Computed values

When MgIrSn2 (Cmcm) is calculated with PET-OMat-S (machine-learned potential), the VRH shear modulus G is 35.60 GPa, the isotropic Young's modulus in the Voigt–Reuss–Hill (VRH) scheme is 94.60 GPa, the ν (Hill average) is 0.329, the longitudinal acoustic velocity (polycrystalline average) is 3.933 km s⁻¹, the v_t (polycrystal) is 1.987 km s⁻¹ and the elastic-constant Debye temperature T_D is 240.8 K.
When hexagonal Li3Sb (P6_3/mmc) is calculated with PBEsol, the lowest optical phonon frequency at Γ (imaginary shown as negative) is 54.08 cm⁻¹.
When V4FeMo3 (Fmmm) is calculated with r²SCAN, the lowest optical phonon frequency at Γ (imaginary shown as negative) is 106.6 cm⁻¹.
We ran PBEsol+DMFT on Ir5Fe (Pm) (at 4 GPa) and found that its maximum long-time d-shell magnetic moment in the paramagnetic phase is 1.437 μB, its largest instantaneous d-shell magnetic moment is 2.267 μB and its mass enhancement factor is 1.701.
We ran r²SCAN+U on Ni4SnGeO8 (Immm) and found that its volume per atom is 11 Å^3/atom.
When Bi2Pt2O7 (Fd-3m) is calculated with HSE06, the calculated E_g^dir is 2.24 eV and the bandgap calculated with spin–orbit coupling (SOC) is 1.83 eV.
We ran r²SCAN+rVV10 shifted to the HSE06 gap on Ca5Sb2Te2 (Cmce) and found that its calculated optical absorption onset relative to E_g is 0.47 eV, its direct-transition absorption onset at α = 10 × 10⁴ cm⁻¹ is 1.93 eV, its α_dir(589 nm) is 17 per μm and its ideal solar cell efficiency η (thickness L = 0.5 μm, direct absorption) is 22.4 %.
When RbFe2AuCl8 (P-1) is calculated with r²SCAN+U+rVV10, the volume per atom is 28 Å^3/atom.
We ran r²SCAN on Gd2ZnO4 (C2/m) (remark: without LO-TO splitting) and found that its ω_max(Γ) is 683 cm⁻¹.
When FeAgAl2 (P4/mmm) is calculated with r²SCAN, the interband contribution to ε_2 at 0.5 eV is 30, the interband contribution to ε_2 at 0.75 eV is 14, the interband contribution to ε_2 at 1 eV is 14, the interband contribution to ε_2 at 1.25 eV is 18, the interband contribution to ε_2 at 1.5 eV is 26 and the interband contribution to ε_2 at 2 eV is 14.
When RbNa2RhH6 (P-3m1) is calculated with r²SCAN, the formation enthalpy is -0.4 eV/atom.
When LaFeNi (Imma) is calculated with r²SCAN, the unsigned quadrupole coupling constant (QCC) of Ni is 9.89 MHz, the Ni NQR frequency ν_NQR (highest line) is 4.95 MHz, the electric field gradient V_zz at Fe is -6.54 ×10²¹ V/m² and the (V_xx − V_yy)/V_zz at the Fe site is 0.43.